1. CuGa2AsTe2 (I-4m2): DFT (r2SCAN) e-ph coupling parameter for 0.1 doped holes per atom using the r²SCAN functional 0.23, logarithmic average phonon frequency ω_log at 0.1 holes per atom in r2SCAN 9.5 meV, r2SCAN-based critical temperature for superconductivity in anisotropic theory under p-type doping of 0.1 holes per atom 0.0 K, r2SCAN superconducting transition temperature at a doping of 0.1 holes per atom 0.0 K